## Ti10Zn8AlGa (I4/mmm)
DFT (PBEsol) results
conventional cell volume: 596.9 Å³
number of formula units Z: 2

## V2GaC (R-3m)
r2SCAN meta-GGA results
conventional cell volume (hexagonal axes, 12 atoms): 143.0 Å³

## Zn4Fe4Rh3SbO16 (C2/m)
HSE06 hybrid DFT results
conventional cell volume: 619.9 Å³
number of formula units Z: 2

## Cs2PbO3 (Cmcm)
HSEsol results
conventional cell volume: 518.9 Å³
number of atoms in the cell: 24